Within SevenNet-0 (machine-learned potential), chalcopyrite cadmium germanium diarsenide is found to have a cell volume V of 422.6 Å³, a number of formula units Z of 4 and a volume per atom of 26.41 Å³.
Within r2SCAN, monoclinic Gd2CoSi2 (C2/m, monoclinic) is found to have a cell volume V (Z = 4) of 386.8 Å³.
Ca2CoSn5 (I-42d) was studied in r2SCAN, where its cell volume V (32 atoms) equals 879.7 Å³.
hexagonal Nb4C3Si (P63/mmc, hexagonal) was studied in PET-OMat-S (machine-learned potential), where its cell volume V (Z = 2) equals 204.3 Å³ and its volume per atom equals 12.77 Å³.
rhombohedral In3AlBi4 (R3m, rhombohedral) was studied in optB88-vdW, where its cell volume V (hexagonal axes) equals 930.9 Å³, its number of formula units Z equals 3 and its volume per atom equals 38.79 Å³.
TlNbO3 (R-3) was studied in r2SCAN+rVV10, where its cell volume V (hexagonal axes) equals 496.8 Å³ and its number of formula units Z equals 6.
cubic LiTiRh2 (Fm-3m, cubic) was studied in PBEsol, where its cell volume V equals 209.5 Å³ and its number of atoms in the cell equals 16.
EuGe3 (P63/mmc) was studied in PBEsol, where its cell volume V equals 162.3 Å³ and its number of atoms in the cell equals 8.
Cs3TlF4 (Pm-3m) was studied in r2SCAN+rVV10, where its cell volume V equals 200.2 Å³, its number of atoms in the cell equals 8 and its volume per atom equals 25.02 Å³.
Within r2SCAN+rVV10, VF2 (P-3m1) is found to have a cell volume V of 36.09 Å³ and a number of formula units Z of 1.
rhombohedral Mg3CdSnO6 (R3m, rhombohedral) was studied in r2SCAN, where its cell volume V (hexagonal axes) equals 439.0 Å³, its number of atoms in the cell equals 33 and its volume per atom equals 13.30 Å³.
cubic boron monoarsenide was studied in rVV10, where its cell volume V (8 atoms) equals 113.0 Å³.
ScInO3 (I4/mcm) was studied in SevenNet-l3i5 (machine-learned potential), where its cell volume V equals 259.7 Å³ and its number of formula units Z equals 4.
Within r2SCAN, tetragonal TaWN (P4/nmm, tetragonal) is found to have a cell volume V of 74.52 Å³ and a number of atoms in the cell of 6.
WPt5 (P-62m) was studied in SevenNet-0 (machine-learned potential), where its cell volume V equals 94.26 Å³ and its number of formula units Z equals 1.
monoclinic Ga4Al4As6BiSb (Pm, monoclinic) was studied in r2SCAN, where its cell volume V (16 atoms) equals 396.0 Å³.